PbCdF₆ in R3̄, #148 / r²SCAN / calculated E_g^dir (with SOC): 3.06 eV
CsK₃Ag₂Sb₂ in Pm, #6 / r²SCAN+rVV10 / calculated E_g^dir (with SOC): 1.33 eV
K2CeI4Cl2 in C2/m / r²SCAN+rVV10 / calculated E_g^dir (with SOC): 0.78 eV
Sc₄Hf₃O₁₂ in P1, #1 / r²SCAN / calculated E_g^dir (with SOC): 4.81 eV